First-principles data

[DFT-r2SCAN] Au3Pd2 (C2/m): shear modulus of elasticity = 42 GPa, elastic modulus = 115 GPa